## tetragonal La2Pt4Zn3Sn [P-4m2]
r²SCAN results
plasma frequency: 3.48 eV
rms Fermi velocity: 4.06 ×10⁵ m/s
resistivity times mean free path: 18.0 ×10⁻¹⁶ Ω m²
lowest plasma frequency: 2.43 eV
highest plasma frequency: 3.90 eV
resistivity times mean free path along best axis: 14.0 ×10⁻¹⁶ Ω m²

## monoclinic Ta(AsO3)(TeO3) [P2_1]
r2SCAN+rVV10 results
bulk modulus: 39 GPa

## NiAs-type RhBi
r²SCAN results
electrons per atom (filled shells, Rh 4d): 8.5
band centre from the Fermi level (filled shells, Rh 4d): -2.44 eV
electrons per atom (filled shells, Bi 6s): 1.7
band centre from the Fermi level (filled shells, Bi 6s): -11.50 eV
electrons per atom (filled shells, Bi 6p): 3.1
band centre from the Fermi level (filled shells, Bi 6p): -3.68 eV

## orthorhombic Zr2Rh5Ir [Pbam]
r²SCAN results
permittivity at 633 nm (ε1): -8.5
permittivity at 633 nm (ε2): 24

## CaPtGa [Pnma]
r²SCAN results
states at the Fermi level: 0.55 per eV per atom

## rhombohedral Pt3Cu4 [R3], neutral boron in an interstitial position, supercell size: 28 atoms
mBEEF results
density of states within about 0.4 eV of the Fermi level: 0.524 states/eV per atom

## trigonal Mo2CrS2Se4 [P3m1], (0001) biaxial strain, ε = -2%
HSEsol results
remark: not the ground state; doubtful: the gap is so narrow that the bands may be crossed or inverted
calculated band gap: 0.06 eV

## SrAg3Si2 [P6/mmm]
optB88-vdW results
density of states within about 0.2 eV of the Fermi level: 0.495 states/eV per atom

## monoclinic Ag3Bi4S8 [C2/m]
r²SCAN results
mean Bader charge (Ag): 0.51 e
mean Bader charge (Bi): 1.36 e
mean Bader charge (S): -0.87 e

## monoclinic Y4Zn2In5 [P2/m]
r²SCAN results
elastic constant (C46): 3.6 GPa

## IrO2(110)–monolayer ZrNCl interface
r2SCAN+rVV10 with HSE06 band edges results
remark: this method failed a lab check: a barrier's change between two contacts, against spectra
electron barrier: 1.25 eV
hole barrier: 1.63 eV

## Cu2CdSnSe2S2 [Fmm2], electrons
r2SCAN+SOC results
remark: The undoped crystal's own electrons and holes change the coefficient by 10 μV/K or more up to 10¹⁸ per cm³ at 600 K and up to 10¹⁹ at 900 K, and the second set's often at heavier doping and lower temperature too. Those values hang on the gap, and on giving electrons and holes the same relaxation time. r2SCAN usually makes a gap too narrow. HSE06 gives these bands a gap of 0.82 eV
Seebeck coefficient at 600 K (doping 1e+18 per cm³): -130 μV/K
Seebeck coefficient at 600 K (doping 1e+19 per cm³): -123 μV/K
Seebeck coefficient at 600 K (doping 1e+20 per cm³): -61 μV/K

## triclinic Mg4ZrN4 [P-1], cerium substitutional on zirconium, at the chemical potential limit most favorable to the defect
r2SCAN with HSE06 band edges results
formation energy with Fermi level at valence band top (charge +3): -0.94 eV
formation energy with Fermi level at valence band top (charge +1): -0.47 eV
formation energy with Fermi level at valence band top (charge 0): 0.30 eV
formation energy with Fermi level at valence band top (charge -1): 2.99 eV

## (110) monoclinic AgVP2S6 surface [P2/c], outermost layer half a plane of S, subsurface S, Ag, P, half a plane of S and S
r2SCAN+rVV10 results
surface energy: 0.29 J/m2

## orthorhombic NiPdIn2 [Pmm2]
rMGGAC results
density of states within about 0.4 eV of the Fermi level: 0.367 states/eV per atom

## hexagonal V5Ge3 [P6_3/mcm]
r2SCAN+rVV10 results
bulk modulus: 129 GPa